{"compound": "MnSO4", "space_group": "C2/c, monoclinic", "method": "r2SCAN+U", "energy above hull (E_hull) [meV/atom]": 85, "mass density [g cm⁻³]": 3.13, "experimental value": "MnSO4 (α, Cmcm): density = 3.47 g/cm³ (X-ray density, from lattice constants)"}
{"compound": "LiBe", "space_group": "Fd-3m", "method": "r2SCAN", "bulk modulus K [GPa]": 51}